First-principles data

## Ti₂AgAu (P4mm, #99)
DFT (r2SCAN) results
interband ε2 (0.5 eV): 7.6
interband ε2 (0.75 eV): 22
interband ε2 (1 eV): 39
interband ε2 (1.25 eV): 28
interband ε2 (1.5 eV): 31
interband ε2 (2 eV): 27

## manganese dioxide (MnO₂) (Fd-3m, #227)
r²SCAN+U results
bulk modulus: 112 GPa
experiment: MnO2 (pyrolusite, P42/mnm): bulk modulus 260 GPa (isothermal)